Computed values

| Formula | Space group | Functional | Remark | Result |
|---|---|---|---|---|
| amorphous silicon lanthanum oxynitride (La/(Si+La) = 0.37, N/(N+O) = 0.22) | - | r²SCAN+rVV10 | a learned potential made the glass | dens. 4.34 g/cm3 |
| Mn2FeRu | F-43m | DFT (r2SCAN) | - | mass per unit volume 8.14 g/cm3 |
| amorphous Hf56La44 oxide | - | r²SCAN+rVV10 | a learned potential made the glass | mass density ρm 7.923 g/cm3; E-modulus 104.580 GPa; mean coordination of the cations 6.578; mean nearest-neighbour bond distance 2.294 angstrom; formation energy -3.761 eV/atom |
| AgAlTeS | I212121 | DFT (r2SCAN) | - | mass per unit volume 4.77 g/cm3; energy above the lowest-energy combination of other phases 53 meV per atom; cohesion energy 3.56 eV/atom |
| K3GeTe3 | C2/c | r²SCAN+rVV10 | - | mass per unit volume 3.69 g/cm3; energy above the lowest-energy combination of other phases -47 meV per atom; cohesion energy 2.99 eV/atom |
| Fe5Ga | P4/mmm | DFT (PBEsol) | - | mass per unit volume 8.591 g/cm3 |
| amorphous As35Sb31Se34 | - | r²SCAN+rVV10 | a learned potential made the glass | dens. 5.22 g/cm3 |
| SrLa7Ti8Sb8O48 | P1 | hybrid DFT (HSE06) | - | mass per unit volume 5.39 g/cm3; energy above the lowest-energy combination of other phases 30 meV per atom |